Calculations on C₄H₄CoN₂O₆V₂ (C2/c) with r2SCAN+rVV10 shifted to the HSE06 gap yield a n(0) of 2.05, a high-frequency relative permittivity of 4.18, a n at 589 nm of 2.14, a static electronic birefringence of 0.290, a 589 nm birefringence of 0.334 and a V-number of 13.
Calculations on HfSr₂O₄ (I4₁/acd) with r2SCAN shifted to the HSE06 gap yield a n(0) of 1.90, a high-frequency relative permittivity of 3.62, a n at 589 nm of 1.94, a static electronic birefringence of 0.029, a 589 nm birefringence of 0.031 and a V-number of 40.
With r2SCAN+rVV10 shifted to the HSE06 gap, we obtain for AgC₂S₂O₆F₆ (P-1) a n(0) of 1.74, a high-frequency relative permittivity of 3.02, a n at 589 nm of 2.21, a static electronic birefringence of 0.369, a 589 nm birefringence of 1.310 and an energy at which direct absorption first reaches 1 per micrometre of 2.23 eV.
Calculations on NaLaCdBr6 (P-31c) with r2SCAN+rVV10 shifted to the HSE06 gap yield a n(0) of 1.87, a high-frequency relative permittivity of 3.50, a n at 589 nm of 1.92, a static electronic birefringence of 0.025, a 589 nm birefringence of 0.029 and a V-number of 26.
With r2SCAN shifted to the HSE06 gap, we obtain for Rb₂Rh(NO₃)₅·H₂O (P-1) a n(0) of 1.68, a high-frequency relative permittivity of 2.83, a n at 589 nm of 1.72, a static electronic birefringence of 0.098, a 589 nm birefringence of 0.106 and a V-number of 29.
With r2SCAN+rVV10 shifted to the HSE06 gap, we obtain for LaK₂RbCl₆ (R3) a n(0) of 1.56, a high-frequency relative permittivity of 2.43, a n at 589 nm of 1.57, a static electronic birefringence of 0.005, a 589 nm birefringence of 0.006 and a V-number of 49.
With r2SCAN shifted to the HSE06 gap, we obtain for DyLiP₄O₁₂ (C2/c) a n(0) of 1.61, a high-frequency relative permittivity of 2.58, a n at 589 nm of 1.62, a static electronic birefringence of 0.028, a 589 nm birefringence of 0.029 and a V-number of 82.
With r2SCAN+rVV10 shifted to the HSE06 gap, we obtain for Ca3HgBr8 (R-3m) a n(0) of 1.89, a high-frequency relative permittivity of 3.56, a n at 589 nm of 1.95, a static electronic birefringence of 0.035, a 589 nm birefringence of 0.036 and a V-number of 19.
With r2SCAN+rVV10 shifted to the HSE06 gap, we obtain for Sr2CaTe3 (Immm) a n(0) of 2.36, a high-frequency relative permittivity of 5.57, a n at 589 nm of 2.53, a static electronic birefringence of 0.002, a 589 nm birefringence of 0.003 and an energy at which direct absorption first reaches 1 per micrometre of 3.25 eV.
With r2SCAN shifted to the HSE06 gap, we obtain for Sc₂Gd₂BaO₇ (P4₂/mnm) a n(0) of 2.01, a high-frequency relative permittivity of 4.05, a n at 589 nm of 2.05, a static electronic birefringence of 0.000, a 589 nm birefringence of 0.000 and a V-number of 41.
Calculations on C9H13Cl2CoNS2 (P-1) with r2SCAN+rVV10 shifted to the HSE06 gap yield a n(0) of 1.75, a high-frequency relative permittivity of 3.07, a n at 589 nm of 1.78, a static electronic birefringence of 0.090, a 589 nm birefringence of 0.097 and a V-number of 36.
Calculations on HfSm₃Na₃S₈ (R-3m) with r2SCAN shifted to the HSE06 gap yield a n(0) of 2.28, a high-frequency relative permittivity of 5.19, a n at 589 nm of 2.41, a static electronic birefringence of 0.176, a 589 nm birefringence of 0.225 and a V-number of 12.
Calculations on half-Heusler ErAuSn (F-43m) with r2SCAN shifted to the HSE06 gap (remark: 4f levels left out) yield a n(0) of 4.15, a high-frequency relative permittivity of 17.2, a n at 589 nm of 5.35, an energy at which direct absorption first reaches 1 per micrometre of 1.50 eV, a calculated onset energy in excess of the band gap Eg of 1.31 eV and an energy at which direct absorption first reaches 10 per micrometre of 1.74 eV.
With r2SCAN shifted to the HSE06 gap, we obtain for VCu₂LiSe₄ (P-42m) a n(0) of 2.55, a high-frequency relative permittivity of 6.48, a n at 589 nm of 2.97, a static electronic birefringence of 0.290, a 589 nm birefringence of 0.468 and an energy at which direct absorption first reaches 1 per micrometre of 2.40 eV.
Calculations on RbCeF4 (Pnma) with r2SCAN+U shifted to the HSE06 gap yield a n(0) of 1.51, a high-frequency relative permittivity of 2.27, a n at 589 nm of 1.51, a static electronic birefringence of 0.012, a 589 nm birefringence of 0.012 and a V-number of 100.
Calculations on Hg₃RbCs₂F₁₂ (C2) with r2SCAN shifted to the HSE06 gap yield a n(0) of 2.15, a high-frequency relative permittivity of 4.61, a n at 589 nm of 1.17, a static electronic birefringence of 0.611, a 589 nm birefringence of 1.033 and an energy at which direct absorption first reaches 1 per micrometre of 1.30 eV.
As measured, PbZrO3 (Pbam) has a refractive index of 2.16 (at 589 nm, least principal value) and an electronic permittivity of 4.8. With r2SCAN shifted to the HSE06 gap, we obtain for cubic PbZrO3 (Pm-3m) a n(0) of 2.40, a high-frequency relative permittivity of 5.77, a n at 589 nm of 2.51, a V-number of 18, an energy at which direct absorption first reaches 1 per micrometre of 3.50 eV and a calculated onset energy in excess of the band gap Eg of 0.01 eV.
Calculations on TiInBa₂S₅ (Cmc2₁) with r2SCAN+rVV10 shifted to the HSE06 gap yield a n(0) of 2.31, a high-frequency relative permittivity of 5.33, a n at 589 nm of 2.43, a static electronic birefringence of 0.080, a 589 nm birefringence of 0.150 and an energy at which direct absorption first reaches 1 per micrometre of 2.57 eV.
Calculations on C₂₄H₁₀F₁₀Hg (P-1) with r2SCAN+rVV10 shifted to the HSE06 gap yield a n(0) of 1.80, a high-frequency relative permittivity of 3.25, a n at 589 nm of 1.86, a static electronic birefringence of 0.498, a 589 nm birefringence of 0.574 and a V-number of 18.